Calculated properties

* Sr₂CaGeO (space group P4/mmm, No. 123): r²SCAN ΔE_hull 65 meV atom⁻¹, E_coh 4.09 eV per atom, total DOS at the Fermi energy 0.009 per eV per atom, bare electronic specific heat coefficient γ 0.10 mJ/(mol K²), density ρ 4.19 g/cc
* FeCo3B4 (space group Cm): PBEsol+DMFT electronic heat capacity coefficient 16.736 mJ/(mol K²)
* NbMo2Se2Te4 (space group P3m1), -4.5% biaxial strain in the (0001) plane: PBEsol+DMFT electronic heat capacity coefficient 10.395 mJ/(mol K²)
* BaIn₂Te₂Se₂ (space group Cccm, No. 66): r²SCAN+rVV10 heat capacity at 50 K and constant volume 89.6 J/(mol K), heat capacity at 100 K and constant volume 138.6 J/(mol K), heat capacity at 200 K and constant volume 163.8 J/(mol K), heat capacity at 298 K and constant volume 169.4 J/(mol K), heat capacity at 600 K and constant volume 173.6 J/(mol K), heat capacity at 1000 K and constant volume 174.3 J/(mol K)
* La₃Co₇Al₂ (space group R3̄m, No. 166): r²SCAN ΔE_hull 137 meV atom⁻¹, E_coh 4.42 eV per atom, total DOS at the Fermi energy 0.54 per eV per atom, bare electronic specific heat coefficient γ 15.4 mJ/(mol K²), density ρ 7.49 g/cc
* KIn3Cr2O8(OH)6 (space group R-3m): r²SCAN vibrational entropy at 50 K 47 J/(mol K), vibrational entropy at 100 K 143 J/(mol K), vibrational entropy at 200 K 328 J/(mol K), vibrational entropy at 298 K 478 J/(mol K), vibrational entropy at 600 K 816 J/(mol K), vibrational entropy at 1000 K 1100 J/(mol K)
* Sc₄AgAu₅ (space group P4/mmm, No. 123): r²SCAN ΔE_hull 51 meV atom⁻¹, E_coh 4.35 eV per atom, total DOS at the Fermi energy 0.50 per eV per atom, bare electronic specific heat coefficient γ 11.9 mJ/(mol K²), density ρ 11.16 g/cc, formation energy with SOC -0.767 eV per atom
* Cu₉Al₄ (Al → Bi substitution at 3 of 16 Al sites): r²SCAN (remark: it fails the test of stability) volume change on formation from the elements -5.92 %, formation enthalpy ΔH_f -0.108 eV/atom, formation energy relative to competing phases 0.090 eV/atom
* Sc₇As₃ (space group P6₃mc, No. 186): r²SCAN ΔE_hull 0.0 meV atom⁻¹, E_coh 4.68 eV per atom, total DOS at the Fermi energy 0.47 per eV per atom, bare electronic specific heat coefficient γ 11.0 mJ/(mol K²), density ρ 4.27 g/cc [measured: Sc7As3 (tetragonal, I4/mcm): density 4.31 g/cm³ (X-ray density, X-ray diffraction)]
* MgAg₈ (space group I4/mmm, No. 139): r²SCAN ΔE_hull 4 meV atom⁻¹, E_coh 2.79 eV per atom, total DOS at the Fermi energy 0.29 per eV per atom, bare electronic specific heat coefficient γ 6.21 mJ/(mol K²), density ρ 9.43 g/cc
* Sc₃Hf₅N₈ (space group R3̄m, No. 166): r²SCAN ΔE_hull 1 meV atom⁻¹, E_coh 7.20 eV per atom, total DOS at the Fermi energy 0.23 per eV per atom, bare electronic specific heat coefficient γ 8.8 mJ/(mol K²), density ρ 10.3 g/cc, formation energy with SOC -2.058 eV per atom
* Ti₆IrS₂ (space group P6̄2m, No. 189): PBEsol+DMFT electronic heat capacity coefficient 15.903 mJ/(mol K²)